Simulation summary

[r2SCAN meta-GGA] Au2PtIn (space group I-4m2, no. 119): Au 5d PDOS at EF (states/eV/Au atom) = 0.094, Pt 5d PDOS at EF (states/eV/Pt atom) = 0.26, In 5s PDOS at EF (states/eV/In atom) = 0.12, In 5p PDOS at EF (states/eV/In atom) = 0.35
[r²SCAN+rVV10] ordered BaSe0.2S0.8 (space group Immm, no. 71), at a temperature of 300 K: lattice thermal conductivity κL = 5.3 W/mK, lattice thermal conductivity κl in the absence of isotopic disorder = 5.3 W/mK, lattice thermal conductivity including grain-boundary scattering (100 nm grains) = 2.8 W/mK, lattice component of thermal diffusivity = 4.4 mm²/s, isochoric heat capacity per unit volume = 1.20 MJ/(m³ K), heat-capacity-weighted mean anharmonic linewidth relative to frequency (%) = 2.3
[r²SCAN+U] V6O11F (space group C2, no. 5): C11 = 456 GPa, C12 = 102 GPa, C13 = 184 GPa, C22 = 382 GPa, C23 = 88.7 GPa, C33 = 443 GPa
[r2SCAN meta-GGA] MgTa5Ru6 (space group Immm, no. 71): net spin magnetisation including spin-orbit coupling = 0.51 μB per formula unit
[r²SCAN+rVV10] InSb2S4F (space group C2/m): heat of formation = -0.79 eV per atom
[r2SCAN meta-GGA] MgIr2Si (space group P4/mmm): Drude plasma frequency = 5.87 eV, root mean square (RMS) electron velocity on the Fermi surface = 7.35 ×10⁵ m/s, ρ0 × λ = 11.9 ×10⁻¹⁶ Ω m², min. plasma freq. = 5.77 eV, max. plasma freq. = 6.07 eV, resistivity scaling figure of merit ρλ for the best axis = 8.52 ×10⁻¹⁶ Ω m²
[r²SCAN+rVV10] Al(110) on top of BaAgP(10-12), fit 3: smallest cross-interface atomic separation = 2.41 Å, dipole-induced potential shift at the interface = 1.24 eV
[the study of a defect (r²SCAN, along one configuration coordinate)] Al2CS (space group I-42d, no. 122), Ca_Al: full width at half-maximum (FWHM) of the defect-related PL band at 300 K = 0.37 eV, Huang-Rhys factor of the defect = 6.9